Computed values

WC run on Zn2WO4 in C2/c, (001) surface, 6.5 Å film (remark: doubtful: it includes the strain energy of another functional's geometry) finished: surface energy γ = 0.97 J/m²
r2SCAN+D3(BJ) run on Hf3Se2Te4 in #164 finished: heat of formation = -1.16 eV atom⁻¹